r2SCAN run on Ca2Pt4Zn3Al [P-4m2] finished: n(Pt 5d) per atom summed over filled states = 9.3, platinum 5d band centre (filled states only, Fermi level at zero) = -3.34 eV, n(Zn 3d) per atom summed over filled states = 10, zinc 3d band centre (filled states only, Fermi level at zero) = -7.30 eV, n(Al 3p) per atom summed over filled states = 2.5, aluminum 3p band centre (filled states only, Fermi level at zero) = -3.71 eV